Calculated properties

Crystal; Symmetry; Theory; Result
Nb₄NiSn₂Ti; #140; r2SCAN meta-GGA; cell volume V (Z = 4) 565.4 Å³
F₃NbO; #63; r2SCAN meta-GGA; unit cell volume (20 atoms) 266.2 Å³